Calculated properties

At the r²SCAN level, Mg5Rh6Y (#65) shows an E_above_hull of 1 meV atom⁻¹, a cohesive energy (E_coh) of 4.33 eV atom⁻¹, a N(EF) of 0.44 per eV per atom, a γ_band of 12.4 mJ/(mol K²) and a theoretical density of 7.34 g/cm^3.

According to r²SCAN, Pd4Sc2SnZn (#166) has an E_above_hull of 6 meV atom⁻¹, a cohesive energy (E_coh) of 4.49 eV atom⁻¹, a N(EF) of 0.34 per eV per atom, a γ_band of 6.40 mJ/(mol K²), a theoretical density of 8.73 g/cm^3 and a formation energy with SOC of -0.841 eV atom⁻¹.

At the r²SCAN level, InNb2Rh2 (#127) shows an E_above_hull of 46 meV atom⁻¹, a cohesive energy (E_coh) of 5.63 eV atom⁻¹, a N(EF) of 0.55 per eV per atom, a γ_band of 6.50 mJ/(mol K²) and a theoretical density of 9.82 g/cm^3.

According to r²SCAN, AlNiPd2 (#69) has an E_above_hull of 81 meV atom⁻¹, a cohesive energy (E_coh) of 4.65 eV atom⁻¹, a N(EF) of 0.51 per eV per atom, a γ_band of 4.84 mJ/(mol K²) and a theoretical density of 9.29 g/cm^3.

At the r²SCAN level, CaIn4Ni2Y (#38) shows an E_above_hull of 22 meV atom⁻¹, a cohesive energy (E_coh) of 3.62 eV atom⁻¹, a N(EF) of 0.46 per eV per atom, a γ_band of 8.72 mJ/(mol K²) and a theoretical density of 7.00 g/cm^3.

According to r²SCAN, In2Sn2Sr3 (#12) has an E_above_hull of 63 meV atom⁻¹, a cohesive energy (E_coh) of 3.04 eV atom⁻¹, a N(EF) of 0.34 per eV per atom, a γ_band of 5.67 mJ/(mol K²), a theoretical density of 5.07 g/cm^3 and a formation energy with SOC of -0.662 eV atom⁻¹.

According to r²SCAN, Sr4Zn2Ga (R-3m) has an E_above_hull of 68 meV atom⁻¹, a cohesive energy (E_coh) of 2.05 eV atom⁻¹, a N(EF) of 0.74 per eV per atom, a γ_band of 12.11 mJ/(mol K²) and a theoretical density of 3.88 g/cm^3.

At the r²SCAN level, AuLa2OP2 (#12) shows an E_above_hull of 0.0 meV atom⁻¹, a cohesive energy (E_coh) of 5.44 eV atom⁻¹, a N(EF) of 0.03 per eV per atom, a γ_band of 0.42 mJ/(mol K²), a theoretical density of 7.22 g/cm^3 and a formation energy with SOC of -1.965 eV atom⁻¹.

According to r²SCAN, Fe2LuSi2 (#139) has an E_above_hull of 0.0 meV atom⁻¹, a cohesive energy (E_coh) of 5.16 eV atom⁻¹, a N(EF) of 0.30 per eV per atom, a γ_band of 3.50 mJ/(mol K²) and a theoretical density of 7.61 g/cm^3.

At the r²SCAN level, CaGaN (#129) shows an E_above_hull of 0.0 meV atom⁻¹, a cohesive energy (E_coh) of 4.10 eV atom⁻¹, a N(EF) of 0.14 per eV per atom, a γ_band of 0.99 mJ/(mol K²) and a theoretical density of 4.32 g/cm^3. When CaGaN (phase not stated) is measured, the density is 4.268 g/cm³ (tetragonal, X-ray density).

According to r²SCAN, Zr6Pd5Pt (P-1) has an E_above_hull of 77 meV atom⁻¹, a cohesive energy (E_coh) of 5.72 eV atom⁻¹, a N(EF) of 0.75 per eV per atom, a γ_band of 21.4 mJ/(mol K²), a theoretical density of 9.47 g/cm^3 and a formation energy with SOC of -0.688 eV atom⁻¹.

At the r²SCAN level, SrPd3As (P4/nmm) shows an E_above_hull of 0.0 meV atom⁻¹, a cohesive energy (E_coh) of 4.15 eV atom⁻¹, a N(EF) of 0.49 per eV per atom, a γ_band of 5.75 mJ/(mol K²) and a theoretical density of 8.17 g/cm^3.